With r2SCAN+rVV10, we obtain for Be1 S3 Si1 (space group #20) a cell volume V (Z = 4) of 358.8 Å³. Calculations on Mn1 O2 Zn1 (space group #33) with r2SCAN yield a cell volume V (Z = 4) of 198.4 Å³. With LDA, we obtain for Ti6Al2O (space group Fm-3m) a cell volume V (36 atoms) of 512.6 Å³. Calculations on Se1 Te4 Zn5 (space group #160) with PBE+D3 yield a cell volume V (hexagonal axes) of 842.0 Å³, a number of formula units Z of 3 and a volume per atom of 28.07 Å³. With r2SCAN, we obtain for P3 Pd4 Sr2 (space group #119) a cell volume V (18 atoms) of 342.7 Å³. With SevenNet-0 (machine-learned potential), we obtain for TiFeSb (space group P63mc) (remark: doubtful: it relaxed to a cell whose proportions differ from the given one's by over 8%) a cell volume V (6 atoms) of 100.2 Å³ and a volume per atom of 16.69 Å³. With r2SCAN, we obtain for Ir5 Rh4 (space group #71) a cell volume V (18 atoms) of 251.7 Å³ and a volume per atom of 13.98 Å³. Calculations on Cr2 K2 Mn1 S6 (space group #12) with r2SCAN yield a cell volume V of 474.5 Å³ and a number of formula units Z of 2. With MACE-MPA-0 (machine-learned potential), we obtain for V2RuNiSn2 (space group I-42d) a cell volume V of 428.2 Å³ and a number of formula units Z of 4. Calculations on KTl3Np2Te6 (space group C2/m) with r2SCAN+rVV10 yield a cell volume V (24 atoms) of 857.3 Å³. Calculations on Na1 Te2 Tm1 (space group #166) with r2SCAN+rVV10 yield a cell volume V (hexagonal axes) of 364.0 Å³ and a number of atoms in the cell of 12. With MACE-MPA-0 (machine-learned potential), we obtain for B4P3N (space group Cm) a cell volume V (Z = 2) of 169.4 Å³. With r2SCAN, we obtain for N2 Si1 Ti3 (space group #194) a cell volume V of 135.6 Å³ and a number of formula units Z of 2. With PBEsol, we obtain for C1 Sn7 (space group #8) a cell volume V of 458.2 Å³ and a number of atoms in the cell of 16. With PBEsol, we obtain for Ge1 Ni3 Ru1 Si1 (space group #31) a cell volume V of 140.2 Å³, a number of atoms in the cell of 12 and a volume per atom of 11.68 Å³. Calculations on Al1 In1 N5 Sc3 (space group #107) with PBEsol yield a cell volume V (20 atoms) of 219.7 Å³. Calculations on Ca2HgSn (space group Fm-3m) with r2SCAN yield a cell volume V of 446.9 Å³, a number of formula units Z of 4 and a volume per atom of 27.93 Å³. Calculations on Au1 Ba2 P1 (space group #139) with SOGGA11 yield a cell volume V (Z = 2) of 250.4 Å³. With PBE+D3(BJ), we obtain for Re1 Se4 W1 (space group #187) a cell volume V of 116.7 Å³ and a number of formula units Z of 1. With PET-MAD-S 1.6 (machine-learned potential), we obtain for Se1 Te1 (space group #123) a cell volume V (2 atoms) of 54.86 Å³ and a volume per atom of 27.43 Å³. With MACE-MPA-0 (machine-learned potential), we obtain for Co3 Fe1 Ni12 (space group #123) a cell volume V of 176.2 Å³ and a number of formula units Z of 1. With AM05, we obtain for alpha-cristobalite SiO2 (space group P41212) a cell volume V (Z = 4) of 186.8 Å³. Calculations on Hf2 O1 Sn1 (space group #9) with MS-B86bl yield a cell volume V (Z = 4) of 288.6 Å³. With r2SCAN, we obtain for La5 Sb6 Y1 (space group #12) a cell volume V (24 atoms) of 826.2 Å³ and a volume per atom of 34.42 Å³. Calculations on Cd2 Se1 Te1 (space group #160) with r2SCAN yield a cell volume V (hexagonal axes) of 383.6 Å³, a number of formula units Z of 3 and a volume per atom of 31.97 Å³. With SevenNet-0 (machine-learned potential), we obtain for Cl4 Pb1 Sr1 (space group #123) a cell volume V (6 atoms) of 177.0 Å³ and a volume per atom of 29.50 Å³. Calculations on Ni2 Pd2 Pt3 (space group #107) with PBEsol yield a cell volume V of 190.6 Å³ and a number of atoms in the cell of 14. Calculations on Cd3 Mg2 S1 Se4 (space group #160) with PET-MAD-S 1.6 (machine-learned potential) yield a cell volume V (hexagonal axes, 30 atoms) of 811.3 Å³. With LDA, we obtain for Al3 Hg5 (space group #5) a cell volume V of 333.2 Å³ and a number of atoms in the cell of 16. Calculations on N5 Sc4 Y1 (space group #71) with PET-OMAD-S (machine-learned potential) yield a cell volume V of 235.8 Å³ and a number of atoms in the cell of 20. With TM, we obtain for Ag1 Ti2 (space group #139) a cell volume V (6 atoms) of 101.2 Å³. With r2SCAN, we obtain for Mg1 Ni1 Pd1 Sn1 (space group #216) a cell volume V of 249.3 Å³ and a number of formula units Z of 4.